Simulation summary

r2SCAN gives Ni2ZnP [Pnma, #62] a unit cell volume of 190.9 Å³ and a number of atoms in the cell of 16.

PBEsol predicts that strontium aluminum niobate [Fm-3m, #225] has a unit-cell volume (Z = 4) of 468.4 Å³.

r²SCAN+U+rVV10 predicts that NaTlFe2Br8 [C2/m, #12] has a unit cell volume (Z = 2) of 799.4 Å³ and a volume per atom of 33.31 Å³.

r2SCAN gives CaZrGe2O7 [C2, #5] a unit cell volume of 295.5 Å³ and a number of atoms in the cell of 22.

PBE predicts that Ca4Rh7As6 [Im-3m, #229] has a unit cell volume (34 atoms) of 592.3 Å³.

r2SCAN gives α-zirconium [P63/mmc, #194] a unit-cell volume (2 atoms) of 47.04 Å³.

r2SCAN gives RbK2LiPb4 [Cmcm, #63] a unit cell volume of 1195 Å³, a number of formula units Z of 4 and a volume per atom of 37.34 Å³.

PBEsol predicts that Ru4PtNi [P3m1, #156] has a unit cell volume of 79.39 Å³, a number of atoms in the cell of 6 and a volume per atom of 13.23 Å³.